Within r2SCAN, orthorhombic Ga₂CuAsSe₂ (Cmc2₁) is found to have a second-order elastic constant C11 of 112 GPa, a second-order elastic constant C12 of 45.6 GPa, a second-order elastic constant C13 of 31.8 GPa, a second-order elastic constant C22 of 111 GPa, a second-order elastic constant C23 of 32.5 GPa and a second-order elastic constant C33 of 131 GPa.
Ba2Ca(PO4)2 (C2/m) was studied in r2SCAN (remark: elastically unstable), where its second-order elastic constant C11 equals 90.8 GPa, its second-order elastic constant C12 equals 48.6 GPa, its second-order elastic constant C13 equals 41.9 GPa, its second-order elastic constant C22 equals 110 GPa, its second-order elastic constant C23 equals 24.0 GPa and its second-order elastic constant C33 equals 101 GPa.
Within r2SCAN, orthorhombic In₄NiNd (Cmcm) is found to have a second-order elastic constant C44 of 29.3 GPa, a second-order elastic constant C55 of 51.2 GPa and a second-order elastic constant C66 of 38.5 GPa.
Zr2CoNi (P-1) was studied in r2SCAN, where its second-order elastic constant C12 equals 132 GPa, its second-order elastic constant C13 equals 137 GPa, its second-order elastic constant C22 equals 207 GPa, its second-order elastic constant C23 equals 103 GPa and its second-order elastic constant C33 equals 209 GPa.
hexagonal Nb₂Hf₃Ge₃ (P6₃/mcm) was studied in r2SCAN, where its second-order elastic constant C11 equals 264 GPa, its second-order elastic constant C12 equals 154 GPa, its second-order elastic constant C13 equals 57.9 GPa, its second-order elastic constant C33 equals 346 GPa and its second-order elastic constant C44 equals 63.7 GPa.
Within r2SCAN, tetragonal TiZrAs (I4/mmm) is found to have a second-order elastic constant C11 of 218 GPa, a second-order elastic constant C12 of 123 GPa, a second-order elastic constant C13 of 88.0 GPa, a second-order elastic constant C33 of 270 GPa, a second-order elastic constant C44 of 70.5 GPa and a second-order elastic constant C66 of 130 GPa.
Within r2SCAN, orthorhombic SnMnAgS₄ (Imma) is found to have a second-order elastic constant C11 of 102 GPa, a second-order elastic constant C12 of 39.7 GPa, a second-order elastic constant C13 of 55.2 GPa, a second-order elastic constant C22 of 133 GPa, a second-order elastic constant C23 of 61.8 GPa and a second-order elastic constant C33 of 83.4 GPa.
Within r2SCAN, tetragonal Sn₂RhCoLa (P4/nmm) is found to have a second-order elastic constant C11 of 153 GPa, a second-order elastic constant C12 of 68.6 GPa, a second-order elastic constant C13 of 75.0 GPa, a second-order elastic constant C33 of 128 GPa, a second-order elastic constant C44 of 45.5 GPa and a second-order elastic constant C66 of 50.8 GPa.
IO2F (P212121) was studied in r2SCAN+rVV10, where its second-order elastic constant C44 equals 26.8 GPa, its second-order elastic constant C55 equals 24.5 GPa and its second-order elastic constant C66 equals 29.8 GPa.
Within r2SCAN, orthorhombic Ga₂ZnZr₂ (Fdd2) is found to have a second-order elastic constant C44 of 77.5 GPa, a second-order elastic constant C55 of 82.6 GPa and a second-order elastic constant C66 of 75.7 GPa.
Within r2SCAN, orthorhombic Zr₂WO₁₂P₂ is found to have a second-order elastic constant C44 of 49.1 GPa, a second-order elastic constant C55 of 30.4 GPa and a second-order elastic constant C66 of 30.6 GPa.
monoclinic WAgCa₂O₆ (P2₁/c) was studied in r2SCAN (remark: elastically unstable), where its second-order elastic constant C11 equals 182 GPa, its second-order elastic constant C12 equals 95.6 GPa, its second-order elastic constant C13 equals 76.0 GPa, its second-order elastic constant C22 equals 205 GPa, its second-order elastic constant C23 equals 95.3 GPa and its second-order elastic constant C33 equals 244 GPa.
Within r2SCAN, orthorhombic Ni₆ZrSc₅ (Cmmm) is found to have a second-order elastic constant C11 of 188 GPa, a second-order elastic constant C12 of 89.4 GPa, a second-order elastic constant C13 of 85.3 GPa, a second-order elastic constant C22 of 184 GPa, a second-order elastic constant C23 of 86.2 GPa and a second-order elastic constant C33 of 188 GPa.
Within r2SCAN, monoclinic PtPd₄Ba₇ (Cm) is found to have a second-order elastic constant C46 of 1.1 GPa.
TaNb3Mo4 (Pmmm) was studied in r2SCAN, where its second-order elastic constant C11 equals 397 GPa, its second-order elastic constant C12 equals 149 GPa, its second-order elastic constant C13 equals 150 GPa, its second-order elastic constant C22 equals 329 GPa, its second-order elastic constant C23 equals 213 GPa and its second-order elastic constant C33 equals 329 GPa.
Ti8CrGa2 (Immm) was studied in r2SCAN, where its second-order elastic constant C44 equals 49.9 GPa, its second-order elastic constant C55 equals 63.6 GPa and its second-order elastic constant C66 equals 64.8 GPa.
Within r2SCAN, tetragonal AuMg₃Sc₄ (P4/mmm) is found to have a second-order elastic constant C11 of 92.9 GPa, a second-order elastic constant C12 of 52.2 GPa, a second-order elastic constant C13 of 50.8 GPa, a second-order elastic constant C33 of 69.4 GPa, a second-order elastic constant C44 of 54.5 GPa and a second-order elastic constant C66 of 56.4 GPa.
orthorhombic LiNH₂SO₃ (Pca2₁) was studied in r2SCAN, where its second-order elastic constant C11 equals 46.2 GPa, its second-order elastic constant C12 equals 2.8 GPa, its second-order elastic constant C13 equals -1.4 GPa, its second-order elastic constant C22 equals 37.8 GPa, its second-order elastic constant C23 equals 2.0 GPa and its second-order elastic constant C33 equals 45.1 GPa.
orthorhombic CuCo₂Ge₂ (Pmma) was studied in r2SCAN, where its second-order elastic constant C11 equals 317 GPa, its second-order elastic constant C12 equals 108 GPa, its second-order elastic constant C13 equals 102 GPa, its second-order elastic constant C22 equals 301 GPa, its second-order elastic constant C23 equals 110 GPa and its second-order elastic constant C33 equals 315 GPa.
monoclinic Ru₃LuO₉ (P2₁/m) was studied in r2SCAN, where its second-order elastic constant C46 equals 1.6 GPa.
Within r2SCAN, tetragonal Al₂Ir₂NiFeV₂ (P4̄m2) is found to have a second-order elastic constant C11 of 357 GPa, a second-order elastic constant C12 of 92.8 GPa, a second-order elastic constant C13 of 204 GPa, a second-order elastic constant C33 of 229 GPa, a second-order elastic constant C44 of 135 GPa and a second-order elastic constant C66 of 32.1 GPa.
Mn4Se3S2 (C2/m) was studied in r2SCAN, where its second-order elastic constant C11 equals 88.8 GPa, its second-order elastic constant C12 equals 36.8 GPa, its second-order elastic constant C13 equals 35.1 GPa, its second-order elastic constant C22 equals 115 GPa, its second-order elastic constant C23 equals 31.8 GPa and its second-order elastic constant C33 equals 116 GPa.
Sr2CuGa3Al4 (P-4m2) was studied in r2SCAN, where its second-order elastic constant C11 equals 107 GPa, its second-order elastic constant C13 equals 41.8 GPa, its second-order elastic constant C33 equals 116 GPa and its second-order elastic constant C66 equals 38.5 GPa.
orthorhombic GaAuCuPd (Pmmm) was studied in r2SCAN, where its second-order elastic constant C44 equals 18.0 GPa, its second-order elastic constant C55 equals 49.3 GPa and its second-order elastic constant C66 equals 68.6 GPa.